Computed values

* NiO2 [R-3m], sheet, 4 layers: DFT-LDA calculated Eg 0.96 eV
* CaScMgIn [F4̄3m]: r2SCAN meta-GGA calculated Eg 0.00 eV
* SrPdRhGe₂ [I4̄m2]: DFT (PBEsol) calculated Eg 0.00 eV
* AgIn(SeO₄)₂ [R3̄]: HSE06 hybrid DFT calculated Eg 3.72 eV
* AgAlSi2P4 [Pmn21]: HSE06+D3 calculated Eg 1.39 eV
* La₂Pd₃Ge₃ [Pmmn]: r2SCAN meta-GGA calculated Eg 0.00 eV
* α-Zn₂V₂O₇, -1% uniaxial deformation along [001]: r2SCAN0 calculated Eg 5.27 eV
* GaAl₃As₂Sb₂ (112̄0) surface [P3m1], 10.4 Å thick: HSE06 hybrid DFT calculated Eg 1.63 eV
* In4SeS [R-3m]: HSE06 hybrid DFT calculated Eg 0.00 eV
* SmCsSe₂ [R3̄m]: HISS calculated Eg 0.00 eV
* K₂NaBAs₂ [C2/m]: HSE06 hybrid DFT calculated Eg 2.13 eV
* Y₆CoO₁₂ [R3̄], lattice fixed to that of Sc₆CoO₁₂: HSE06 hybrid DFT (remark: doubtful: the run may have ended in a false, metastable or unconverged electronic or spin state) calculated Eg 0.00 eV
* Ni₅Cu₇ [C2/m]: r2SCAN meta-GGA calculated Eg 0.00 eV
* Sc₂InAlN₄ [Cm]: HSE06 hybrid DFT calculated Eg 2.46 eV
* Mg3SSeTe [Cm]: r2SCAN+D4 calculated Eg 2.60 eV
* Cu(NH3)2Br [C2/c]: HSE06 hybrid DFT calculated Eg 3.50 eV